## Sr2BiCrO6 (C2/m)
r2SCAN+U results
Cr atomic magnetic moment μ(Cr): 2.43 μ_B

## rhombohedral RbLuSe2(0001) covered by hexagonal CrSb(0001)
r2SCAN+rVV10 results
minimum interfacial distance: 3.79 Å
interfacial dipole: 3.07 eV

## non-crystalline Se50Sb36As14
r2SCAN with HSE06's shift results
remark: a learned potential made the glass
refractive index n at λ = 1550 nm: 3.424

## Zr3GaO (Cmcm), (130) slab, top layer Ga, then Zr
r2SCAN results
γ_surf: 1.57 J/m2

## Pd6InAl (P4/mmm)
r2SCAN results
worst-axis ρ0λ: 10.6 ×10⁻¹⁶ Ω m²

## anti-Ruddlesden-Popper Sr4Sb2O (I4/mmm)
r2SCAN+rVV10 results
volume per atom: 30.2 Å³ per atom

## Nb3Mo3CuAl (Pmm2)
PET-OMat-S (machine-learned potential) results
lowest Γ-point phonon frequency excluding acoustic modes (imaginary reported as negative): 63.15 cm-1

## Ag2HgGeTeSe3 (Cm)
r2SCAN+rVV10 results
theoretical density: 6.53 g cm⁻³
energy relative to competing phases: 30 meV per atom
cohesive energy: 2.90 eV/atom
DOS at the Fermi level: 0.01 per eV per atom